DFT results

Meep, on r2SCAN with the gap of HSE06 gives Ca3CdTe2Br4 (R3m, #160) a wire-grid extinction ratio at 193 nm of 28.1 dB and a wire-grid transmittance at 193 nm of 28 %.

Meep, on r2SCAN with the gap of HSE06 predicts that zinc blende ZnPo has a wire-grid extinction ratio at 193 nm of 21.1 dB and a wire-grid transmittance at 193 nm of 31 %.

Meep, on r2SCAN with the gap of HSE06 gives La4SbO4Cl (Cmmm) (gap: HSE06, wavelength: 193, period: 100, width: 30, height: 150) a wire-grid extinction ratio at 193 nm of 37.2 dB and a wire-grid transmittance at 193 nm of 24 %.